Simulation summary

Y₈AuIn₃ (No. 186)
functional: r²SCAN
nearest neighbours (Y–Au): 2.83 Å
nearest neighbours (Y–In): 3.10 Å
nearest neighbours (Y–Y): 3.42 Å

C5H12AlN (P21/c)
functional: r2SCAN+rVV10
nearest neighbours (H–C): 1.09 Å
nearest neighbours (N–C): 1.49 Å
nearest neighbours (H–Al): 1.60 Å

Ho2YbSe4 (Pnma)
functional: r2SCAN+rVV10
nearest neighbours (Ho–Se): 2.80 Å
nearest neighbours (Yb–Se): 2.93 Å

Ti₅Ir₄Pt (No. 123)
functional: r²SCAN
nearest neighbours (Ti–Ir): 2.67 Å
nearest neighbours (Ti–Pt): 2.80 Å

V₃NiRu₄ (No. 139)
functional: r²SCAN
nearest neighbours (V–Ru): 2.48 Å
nearest neighbours (Ni–Ru): 2.59 Å

WNiRhPt (No. 119)
functional: r²SCAN
nearest neighbours (Ni–Rh): 2.68 Å
nearest neighbours (W–Pt): 2.68 Å
nearest neighbours (W–Rh): 2.68 Å

Ba₂NiOsO₆ (No. 164)
functional: r2SCAN+U
nearest neighbours (Os–O): 1.92 Å
nearest neighbours (Ni–O): 2.03 Å
nearest neighbours (Ba–O): 2.83 Å

Hf₅Ru₄Zn (No. 123)
functional: r²SCAN
nearest neighbours (Hf–Ru): 2.79 Å
nearest neighbours (Hf–Zn): 2.84 Å